- Sc5Ru2 (C2/c): r2SCAN wavelength at the reflectance minimum 630 nm, R_min at the reflectivity dip 51 %